Simulation summary

## monoclinic NaSr2AlP3 [C2/m, no. 12]
r2SCAN results
energy above hull: 0.0 meV/atom
cohesive energy: 3.70 eV/atom
density: 3.14 g/cm³